DFT results

| Formula | Space group | System | Theory | Result |
|---|---|---|---|---|
| strontium gallium arsenide (Sr4GaAs4) | P42/nmc | - | r2SCAN+rVV10 | electrons per atom (filled shells, Ga 4s) 1.1; band centre from the Fermi level (filled shells, Ga 4s) -7.02 eV; electrons per atom (filled shells, Ga 4p) 2.1; electrons per atom (filled shells, As 4s) 1.7; band centre from the Fermi level (filled shells, As 4s) -9.63 eV; electrons per atom (filled shells, As 4p) 4.5 |
| stannite Cu2CdSiTe4 | I-42m | +1.2% biaxial strain in the (110) plane | r2SCAN | volume 28 Å³/atom |
| CoIr4 | I4/m | - | r2SCAN | sizes of spin moments (with spin-orbit coupling, Co) 1.94 μB |
| Nb-Co-Al compound NbCoAl5 | P4/mmm | - | r2SCAN | interband ε2 (3 eV) 12; interband ε2 (5 eV) 14 |